Simulation summary

Calculations on L-LiTa3O8 with MACE-MPA-0 (machine-learned potential) yield a cell volume of 570.4 Å³ and a number of atoms in the cell of 48. With MS2, we obtain for full-Heusler Co2VGa a cell volume (Z = 4) of 186.4 Å³. With PET-OMAD-S (machine-learned potential), we obtain for B2 YZn in Pm-3m a cell volume of 43.65 Å³ and a number of formula units Z of 1. With PBE+U, we obtain for LiVF4 in P21/c, No. 14 a cell volume of 138.8 Å³ and a number of formula units Z of 2. Calculations on LiAlSnO4 in Imma with r2SCAN meta-GGA yield a cell volume of 298.8 Å³, a number of formula units Z of 4 and a volume per atom of 10.67 Å³. With r2SCAN meta-GGA, we obtain for dicesium dimolybdate (Cs2Mo2O7) in P-1, No. 2 a cell volume of 483.6 Å³ and a number of formula units Z of 2. With N12, we obtain for CaIn5O8 in F-43m a cell volume of 789.2 Å³ and a number of atoms in the cell of 56. With r2SCAN meta-GGA, we obtain for AgTlTe in Pnma, No. 62 a cell volume (12 atoms) of 342.1 Å³ and a volume per atom of 28.51 Å³. With PET-OMAD-S (machine-learned potential), we obtain for SnGe in F-43m a cell volume of 228.1 Å³ and a number of formula units Z of 4. Calculations on W2NiPt3 in Pmmm with r2SCAN meta-GGA yield a cell volume of 173.8 Å³, a number of atoms in the cell of 12 and a volume per atom of 14.48 Å³. With r2SCAN meta-GGA, we obtain for Ca2Mn2CuNiAs4 in I212121, No. 24 a cell volume of 735.1 Å³, a number of formula units Z of 4 and a volume per atom of 18.38 Å³. With DFT (PBEsol), we obtain for Cu3Se2Te in P3m1, No. 156 a cell volume (Z = 2) of 243.4 Å³. Calculations on BaTeSe2 in P4mm, No. 99 with r2SCAN meta-GGA yield a cell volume of 127.3 Å³ and a number of formula units Z of 1. Calculations on Li2BaS2 in I4/mmm, No. 139 with r2SCAN meta-GGA yield a cell volume of 203.6 Å³, a number of formula units Z of 2 and a volume per atom of 20.36 Å³. With r²SCAN+rVV10, we obtain for YCuZnAs2 in P3m1, No. 156 a cell volume of 96.20 Å³ and a number of atoms in the cell of 5. With r2SCAN meta-GGA, we obtain for copper (Cu) in Fm-3m, No. 225 a cell volume (4 atoms) of 45.95 Å³. Calculations on distrontium silicate (Sr2SiO4) in I4/mmm, No. 139 with DFT (PBEsol) yield a cell volume (Z = 2) of 166.1 Å³ and a volume per atom of 11.86 Å³. With r²SCAN+rVV10, we obtain for Li2Ca5Si4S8 in P-3m1, No. 164 a cell volume of 405.5 Å³ and a number of formula units Z of 1. With PET-OMat-S (machine-learned potential), we obtain for GaSc5N6 in P-6m2, No. 187 a cell volume (12 atoms) of 159.3 Å³ and a volume per atom of 13.28 Å³. With MACE-MPA-0 (machine-learned potential), we obtain for CoNiGeSi in P21, No. 4 a cell volume (8 atoms) of 93.91 Å³. With DFT (PBEsol), we obtain for Ca3SnF2 in Cmcm, No. 63 a cell volume (24 atoms) of 535.9 Å³ and a volume per atom of 22.33 Å³. With r²SCAN+U, we obtain for LiCr(CO3)2 in R-3, No. 148 a cell volume (hexagonal axes) of 270.9 Å³ and a number of formula units Z of 3. With r²SCAN+rVV10, we obtain for IrGeP in Pmn21, No. 31 a cell volume (Z = 2) of 94.74 Å³. With DFT (PBE), we obtain for WZ aluminium arsenide a cell volume (4 atoms) of 94.16 Å³ and a volume per atom of 23.54 Å³.